First-principles data

r²SCAN gives Fr3(HSeO4)(SeO4) in Cm an electrons per atom (filled shells, H 1s) of 0.4, a band centre from the valence band top (filled shells, H 1s) of -7.11 eV, an electrons per atom (filled shells, Se 4p) of 1.4, a band centre from the valence band top (filled shells, Se 4p) of -4.95 eV, an electrons per atom (filled shells, O 2p) of 4.9 and a band centre from the valence band top (filled shells, O 2p) of -1.99 eV.
r²SCAN predicts that Tl2Cr3Se6 in C2/m has an electrons per atom (filled shells, Tl 6s) of 1.8, a band centre from the Fermi level (filled shells, Tl 6s) of -4.95 eV, an electrons per atom (filled shells, Tl 6p) of 1.0, an electrons per atom (filled shells, Cr 3d) of 4.7, a band centre from the Fermi level (filled shells, Cr 3d) of -2.05 eV and an electrons per atom (filled shells, Se 4p) of 4.6.
r²SCAN predicts that MgFe22B6 in Fm-3m has an electrons per atom (filled shells, Fe 3d) of 6.7, a band centre from the Fermi level (filled shells, Fe 3d) of -2.86 eV, an electrons per atom (filled shells, B 2p) of 3.0 and a band centre from the Fermi level (filled shells, B 2p) of -4.40 eV.
r2SCAN+rVV10 gives ReSbO2F8 in P2_1/c an electrons per atom (filled shells, O 2p) of 4.4, a band centre from the valence band top (filled shells, O 2p) of -1.88 eV, an electrons per atom (filled shells, F 2p) of 5.5 and a band centre from the valence band top (filled shells, F 2p) of -2.24 eV.
r²SCAN gives Cu2Au6Ge in C2/m an electrons per atom (filled shells, Ge 4p) of 3.0 and a band centre from the Fermi level (filled shells, Ge 4p) of -4.51 eV.
r²SCAN gives fcc elemental gadolinium an electrons per atom (filled shells, Gd 5d) of 2.1, a band centre from the Fermi level (filled shells, Gd 5d) of -1.17 eV, an electrons per atom (filled shells, Gd 4f) of 7.0 and a band centre from the Fermi level (filled shells, Gd 4f) of -5.78 eV.
r2SCAN+U predicts that CrTi2O5 in P-1 has an electrons per atom (filled shells, Cr 3d) of 4.1, a band centre from the valence band top (filled shells, Cr 3d) of -3.91 eV, an electrons per atom (filled shells, Ti 3d) of 2.0, a band centre from the valence band top (filled shells, Ti 3d) of -4.68 eV, an electrons per atom (filled shells, O 2p) of 5.0 and a band centre from the valence band top (filled shells, O 2p) of -5.18 eV.
r²SCAN predicts that Y2CuGa in P4/mmm has an electrons per atom (filled shells, Ga 4p) of 2.3 and a band centre from the Fermi level (filled shells, Ga 4p) of -1.90 eV.